## CeYTh2Se4 (P2/m, no. 10)
r2SCAN+rVV10 results
unit cell volume (8 atoms): 204.4 Å³

## Mg3TiAg4 (P4/mmm, no. 123)
DFT-HSE06 results
cell volume (8 atoms): 144.5 Å³

## Mg2Cd2Zn2S5O (Cm, no. 8)
SevenNet-l3i5 (machine-learned potential) results
volume of the conventional unit cell: 507.3 Å³
number of formula units Z: 2
volume per atom: 21.14 Å³

## Li2Si5O11 (C2, no. 5)
r2SCAN+rVV10 results
volume of the conventional unit cell (72 atoms): 962.6 Å³

## Na2CrN2 (Ibam, no. 72)
DFT-r2SCAN results
unit cell volume (Z = 4): 263.8 Å³

## YPd4Cu6Au2 (Cm, no. 8)
DFT-r2SCAN results
cell volume: 380.1 Å³
number of formula units Z: 2

## YIn2Ga2As5 (Immm, no. 71)
DFT-r2SCAN results
volume of the conventional unit cell (20 atoms): 438.6 Å³

## KSrI3 (Cmcm, no. 63)
r2SCAN+rVV10 results
unit-cell volume: 852.6 Å³
number of formula units Z: 4